- orthorhombic Ti4Cr2Ge5 in #72: r2SCAN meta-GGA bulk modulus B0 120 GPa
- monoclinic BiSbTe3 in #10, tellurium-on-antimony antisite (TeSb), in the growth regime where the defect forms most readily: r²SCAN+rVV10 with HSE06 band edges (remark: further charges may be stable) E_form at the VBM (q = +1) 0.28 eV, E_form at the VBM (q = 0) 0.72 eV, E_form at the VBM (q = -1) 1.08 eV
- CrVO4-type indium phosphate: r2SCAN meta-GGA electric field gradient Vzz at In -11.5 ×10²¹ V/m², indium electric field gradient (EFG) asymmetry parameter 0.56, absolute value of eQV_zz/h at the indium nucleus 214 MHz, highest nuclear quadrupole resonance frequency of indium 34.7 MHz, electric field gradient Vzz at P -1.79 ×10²¹ V/m², phosphorus electric field gradient (EFG) asymmetry parameter 0.54
- tetragonal RhPd2Be3 in #123: r2SCAN meta-GGA mean atomic volume 10.9 Å³/atom
- hexagonal ScNi2Si in #194: r2SCAN meta-GGA absolute value of eQV_zz/h at the nickel nucleus 7.93 MHz, highest nuclear quadrupole resonance frequency of nickel 3.97 MHz, electric field gradient Vzz at Si 4.79 ×10²¹ V/m², silicon electric field gradient (EFG) asymmetry parameter 0.00
- monoclinic K3Na2InBr6 in #12: HSE06 hybrid DFT calculated band-gap energy 3.81 eV
- NiCoPuO6 in P-31c: HSE06 hybrid DFT calculated band-gap energy 2.17 eV
- tetragonal In2SiS in #115: DFT-LDA (remark: doubtful: the gap is so narrow that the bands may be crossed or inverted) calculated band-gap energy 0.10 eV
- γ′-TaCo3: r2SCAN meta-GGA density 12.56 g/cm^3, atomization energy per atom 5.57 eV/atom, D(EF) 0.67 per eV per atom; vs measured: density 12.25 g/cm³ (α, Cu3Au type, X-ray density, metastable phase, X-ray diffraction)
- tetragonal dichromium boride (Cr2B) in #140, dilute Si solute: r2SCAN meta-GGA (remark: it replaces Cr; with a chemical potential of 0.0 eV for the replaced atom) ΔH_sol (elemental solute reference) 0.06 eV
- cubic YZrMo4 in #216: r2SCAN meta-GGA (remark: metallic, and in good metals electrons carry most of the heat) Pugh's ratio B/G 3.44, longitudinal sound velocity 5.36 km s⁻¹, transverse sound velocity 2.45 km s⁻¹, mean sound velocity vm 2.76 km s⁻¹, T_Debye 309 K, theoretical minimum κL 0.80 W/m-K
- hexagonal Hf2Fe3Ir in #194: r²SCAN + spin-orbit coupling orbital moment μL of Hf for spins parallel to the c axis -0.008 Bohr magnetons, orbital moment μL of Fe for spins parallel to the c axis 0.059 Bohr magnetons, mL(Fe) with spins along the a direction 0.083 Bohr magnetons
- tetragonal La2NiIr3Sb4 in #115: r2SCAN meta-GGA reflectance at a wavelength of 450 nm 39 %, reflectance at a wavelength of 550 nm 40 %, reflectance at a wavelength of 633 nm 42 %, reflectance at a wavelength of 650 nm 42 %
- rhombohedral Sr3Ca3SnS8 in #166, -1.5% [11-20] uniaxial strain: OFR2 calculated smallest direct gap 1.205 eV
- Ti2V2O7 in #1, random alloy: r²SCAN+U mean absolute spin magnetic moment within Ti atomic spheres 0.06 Bohr magnetons, mean absolute spin magnetic moment within V atomic spheres 1.49 Bohr magnetons
- Tl2NiF4 in I4/mmm: HSE06 hybrid DFT largest sphere-integrated Ni moment magnitude 1.74 Bohr magnetons
- Ag2GeTeO6 in P-31c: r2SCAN meta-GGA me* 0.27 m0
- Fe(110)/MoN(10−10): r²SCAN+rVV10 ideal work of separation (W_sep) 3.57 J/m², min(W_sep, 2γ_metal) 3.57 J/m², contact angle (CA) 75 °, interfacial distance 1.64 Å
- Ag2Nb4O11 in R-3c: r2SCAN meta-GGA ΔEf -2.41 eV/atom
- MoB2(10-14) (R-3m) grown on Ca4P2O(101) (I4/mmm): r²SCAN+rVV10 shortest distance across the interface 2.00 Å, dipole potential step across the interface 2.59 eV
- orthorhombic ZrRh in #62, lattice fixed to that of ZrAl: r2SCAN meta-GGA calculated band-gap energy 0.00 eV; vs measured: unstrained ZrRh (phase not stated): band gap 0 eV (a metal, no gap)
- trigonal RbNdCr2O8 in #164: r2SCAN meta-GGA mean atomic volume 19.4 Å³/atom
- BeO in P42/mnm, at 600 K: r2SCAN meta-GGA lattice thermal conductivity along the a axis 58 W/m-K, phonon thermal conductivity along b 58 W/m-K, lattice thermal conductivity κl in the c direction 100 W/m-K
- Sr2FeAlPO3 in P4/nmm: r2SCAN meta-GGA maximum magnetic moment on an individual atom 2.46 Bohr magnetons, volume magnetization μ0M 0.00 T, magnitude of the spin polarisation of the Fermi-level density of states 0.00 %, energy by which FM order is favored over the best competing order -315 meV per magnetic atom